Calculations on Li3UO3N (space group Fmmm) (temperature: 300) with PET-OMat, anharmonic (SCPH), at 300 K, on a structure that the potential relaxed and DFT didn't yield an equilibrium volume at 300 K (SCPH, MLIP) of 11.67 Å3/atom and a MLP-based SCPH phonon entropy Sph at 300 K of 148.8 J/(mol K). With r2SCAN, harmonic, at constant volume, we obtain for Ti33Ge2Si13 (space group I422) a CV(298 K) from r2SCAN harmonic phonons of 1046 J/(mol K). With r2SCAN, harmonic, at constant volume, we obtain for Ba2Pt2ZnIn (space group P-4m2) a CV(298 K) from r2SCAN harmonic phonons of 147.0 J/(mol K). With PBEsol+DMFT, we obtain for a thin film exposing the (10-10) face of WRu5 (about 8 Å thick ({11-20} on the underlying hexagonal axes), with Cu for the outermost Ru) a coefficient of the T-linear term in the electronic heat capacity of 15.630 mJ/(mol K²). With r2SCAN+rVV10, we obtain for Ba4TiP4 (space group P-43n) a phonon entropy at 50 K of 54.0 J/(mol K), a phonon entropy at 100 K of 137.7 J/(mol K), a phonon entropy at 200 K of 261.0 J/(mol K), a phonon entropy at 298 K of 342.0 J/(mol K), a phonon entropy at 600 K of 494.1 J/(mol K) and a phonon entropy at 1000 K of 607.5 J/(mol K). With r2SCAN+rVV10, we obtain for Nb2IrSe6 (space group C2/m) an E_hull of 85 meV per atom, a cohesive energy of 4.91 eV per atom, a density of states at the Fermi energy of 0.18 per eV per atom, a γ_band of 3.96 mJ/(mol K²), a mass density of 7.08 g/cm^3 and a ΔHf (incl. SOC) of -0.751 eV per atom. With PBEsol+DMFT, we obtain for TiNbPt6 (space group P4/mmm) a coefficient of the T-linear term in the electronic heat capacity of 22.384 mJ/(mol K²). With r2SCAN+U, we obtain for Ra2YbMoO6 (space group R-3m) an E_hull of 0.0 meV per atom, a density of states at the Fermi energy of 0.32 per eV per atom, a γ_band of 7.6 mJ/(mol K²), a mass density of 8.99 g/cm^3 and a ΔHf (incl. SOC) of -2.943 eV per atom. Calculations on Sr4BiAs2 (space group I-42d) with r2SCAN+rVV10 yield an E_hull of 62 meV per atom, a cohesive energy of 3.57 eV per atom, a density of states at the Fermi energy of 0.81 per eV per atom, a γ_band of 13.37 mJ/(mol K²), a mass density of 5.24 g/cm^3 and a ΔHf (incl. SOC) of -1.236 eV per atom. With r²SCAN, we obtain for La12Fe6Zn (space group Immm) an E_hull of 169 meV per atom, a cohesive energy of 3.90 eV per atom, a density of states at the Fermi energy of 0.95 per eV per atom, a γ_band of 42.8 mJ/(mol K²) and a mass density of 6.39 g/cm^3. With r²SCAN, we obtain for La2Ir7 (space group P63/mmc) an E_hull of 19 meV per atom, a cohesive energy of 6.92 eV per atom, a density of states at the Fermi energy of 0.85 per eV per atom, a γ_band of 18.00 mJ/(mol K²), a mass density of 16.38 g/cm^3 and a ΔHf (incl. SOC) of -0.510 eV per atom. With r²SCAN, we obtain for ScIr3B4 (space group P63/m) a heat capacity at 50 K and constant volume of 26.4 J/(mol K), a heat capacity at 100 K and constant volume of 69.6 J/(mol K), a heat capacity at 200 K and constant volume of 124.0 J/(mol K), a heat capacity at 298 K and constant volume of 153.6 J/(mol K), a heat capacity at 600 K and constant volume of 185.6 J/(mol K) and a heat capacity at 1000 K and constant volume of 194.4 J/(mol K). With r2SCAN+rVV10, we obtain for Y9C4OI8 (space group Pmmn) an E_hull of 0.0 meV per atom, a cohesive energy of 5.27 eV per atom, a density of states at the Fermi energy of 0.23 per eV per atom, a γ_band of 11.9 mJ/(mol K²), a mass density of 5.18 g/cm^3 and a ΔHf (incl. SOC) of -1.422 eV per atom. Calculations on Sr8NiPd2 (space group C2/m) with r2SCAN+rVV10 yield an E_hull of 105 meV per atom, a cohesive energy of 2.82 eV per atom, a density of states at the Fermi energy of 0.58 per eV per atom, a γ_band of 15.1 mJ/(mol K²) and a mass density of 3.58 g/cm^3. With r²SCAN, we obtain for NiAu2Zn (space group Fm-3m) an E_hull of 55 meV per atom, a cohesive energy of 3.33 eV per atom, a density of states at the Fermi energy of 0.44 per eV per atom, a γ_band of 4.12 mJ/(mol K²), a mass density of 14.69 g/cm^3 and a ΔHf (incl. SOC) of -0.101 eV per atom. Calculations on Al2GeTe (space group I-42d) with r2SCAN+rVV10 yield a phonon entropy at 50 K of 15.2 J/(mol K), a phonon entropy at 100 K of 43.6 J/(mol K), a phonon entropy at 200 K of 91.2 J/(mol K), a phonon entropy at 298 K of 125.6 J/(mol K), a phonon entropy at 600 K of 191.6 J/(mol K) and a phonon entropy at 1000 K of 241.6 J/(mol K). Calculations on NiCuPTe2 (space group Cmc21) (on the lattice of PtCuPTe2) with PBEsol+DMFT yield a coefficient of the T-linear term in the electronic heat capacity of 6.490 mJ/(mol K²). Calculations on VMoP2 (space group P-6m2) with PBEsol+DMFT yield a coefficient of the T-linear term in the electronic heat capacity of 5.816 mJ/(mol K²). Calculations on Cu3Sn co-doped with Ni (6 of 30 Cu sites) and Sb (1 of 10 Sn sites) with r²SCAN yield a ΔV/V on formation from the elements of -11.3 %, a ΔHf of -0.0293 eV/atom and an energy above the convex hull of competing phases of 0.062 eV/atom. In experiments on TiSi2 (Fddd), the heat capacity is 65.5 J/(mol K) (298.15 K). Calculations on C49-TiSi2 with r2SCAN, harmonic, at constant volume yield a CV(298 K) from r2SCAN harmonic phonons of 63.0 J/(mol K). With r²SCAN, we obtain for ScFe2Pd8 (space group C2/m) an E_hull of 39 meV per atom, a cohesive energy of 4.57 eV per atom, a density of states at the Fermi energy of 0.50 per eV per atom, a γ_band of 12.9 mJ/(mol K²) and a mass density of 10.22 g/cm^3. With r2SCAN+U, we obtain for BaSrFe4O8 (space group P-31m) a phonon entropy at 50 K of 34 J/(mol K), a phonon entropy at 100 K of 105 J/(mol K), a phonon entropy at 200 K of 234 J/(mol K), a phonon entropy at 298 K of 335 J/(mol K), a phonon entropy at 600 K of 547 J/(mol K) and a phonon entropy at 1000 K of 718 J/(mol K). With r²SCAN, we obtain for CeAuAl (space group Pnma) an E_hull of 0.0 meV per atom, a cohesive energy of 4.43 eV per atom, a density of states at the Fermi energy of 0.95 per eV per atom, a γ_band of 6.75 mJ/(mol K²), a mass density of 8.99 g/cm^3 and a ΔHf (incl. SOC) of -0.798 eV per atom. Calculations on PrRh2Ge2 (space group I4/mmm) with r²SCAN yield a heat capacity at 50 K and constant volume of 36.5 J/(mol K), a heat capacity at 100 K and constant volume of 81.0 J/(mol K), a heat capacity at 200 K and constant volume of 110.5 J/(mol K), a heat capacity at 298 K and constant volume of 118.0 J/(mol K), a heat capacity at 600 K and constant volume of 123.0 J/(mol K) and a heat capacity at 1000 K and constant volume of 124.0 J/(mol K).